formula	space group	theory	result
LaGaAl	P$\bar{6}$m2, no. 187	HSE06	unit cell volume 73.94 Å³; number of formula units Z 1
CuSnSbTe$_{3}$	P2$_{1}$/m, no. 11	r2SCAN+rVV10	unit cell volume (Z = 2) 354.0 Å³; volume per atom 29.50 Å³
LuNiSi$_{3}$	Cmmm, no. 65	MS2	unit cell volume (20 atoms) 309.2 Å³; volume per atom 15.46 Å³
Os	P6$_{3}$/mmc, no. 194	PBEsol	unit cell volume 27.82 Å³; number of atoms in the cell 2
C$_{7}$H$_{11}$NO$_{5}$	P$\bar{1}$, no. 2	r2SCAN+rVV10	unit cell volume (48 atoms) 407.0 Å³
La$_{4}$Bi$_{3}$Se	P2/c, no. 13	r2SCAN+rVV10	unit cell volume 549.3 Å³; number of formula units Z 2; volume per atom 34.33 Å³
SnGePb4	P-3m1	MS1	unit cell volume 443.8 Å³; number of formula units Z 2; volume per atom 36.98 Å³
NaAl$_{2}$As$_{2}$	R$\bar{3}$m, no. 166	r2SCAN+rVV10	unit cell volume (hexagonal axes) 330.4 Å³; number of formula units Z 3; volume per atom 22.02 Å³
OsTlCl$_{6}$	R$\bar{3}$m, no. 166	r2SCAN	unit cell volume (hexagonal axes, Z = 3) 655.3 Å³
Sr$_{3}$PdAs$_{4}$	Immm, no. 71	BEEF-vdW	unit cell volume 452.0 Å³; number of atoms in the cell 16
Zn$_{4}$B$_{6}$O$_{13}$	I$\bar{4}$3m, no. 217	r2SCAN+rVV10	unit cell volume 413.1 Å³; number of formula units Z 2
NbAu	Pm$\bar{3}$m, no. 221	MACE-MPA-0 (machine-learned potential)	unit cell volume 37.03 Å³; number of atoms in the cell 2
InGa$_{2}$P$_{2}$Sb	Cm, no. 8	MACE-MPA-0 (machine-learned potential)	unit cell volume (24 atoms) 618.7 Å³
Y$_{2}$Ag$_{2}$Ga$_{3}$	C2/m, no. 12	PET-OMat-S (machine-learned potential)	unit cell volume (Z = 2) 288.4 Å³
MgHg$_{4}$Se$_{2}$Te$_{3}$	C2/m, no. 12	PBEsol	unit cell volume 506.2 Å³; number of formula units Z 2; volume per atom 25.31 Å³
CaGa$_{3}$	Pm$\bar{3}$m, no. 221	HSE06	unit cell volume (Z = 1) 81.06 Å³
PbZn$_{2}$STe$_{2}$	Imm2, no. 44	PET-OMat-S (machine-learned potential)	unit cell volume 376.6 Å³; number of atoms in the cell 12; volume per atom 31.38 Å³
ordered W$_{0.25}$Mo$_{0.75}$Se$_{2}$	Pmm2, no. 25	r2SCAN+rVV10	unit cell volume 248.9 Å³; number of atoms in the cell 12
Bi$_{4}$As$_{2}$S$_{3}$	P$\bar{3}$m1, no. 164	rVV10	unit cell volume 247.6 Å³; number of formula units Z 1; volume per atom 27.51 Å³
Na$_{2}$TaNbO$_{6}$	P4/m, no. 83	PBEsol	unit cell volume (10 atoms) 119.0 Å³
LaLu$_{5}$Al$_{2}$O$_{12}$	Cm, no. 8	r2SCAN	unit cell volume (Z = 2) 515.4 Å³
Y2OsNiSi4	Pm	PBEsol	unit cell volume (Z = 1) 133.8 Å³
D022 ZrAl3	I4/mmm	PBE	unit cell volume 141.5 Å³; number of atoms in the cell 8
Si2O3Cl2	I-42d	r2SCAN+rVV10	unit cell volume (Z = 8) 1147 Å³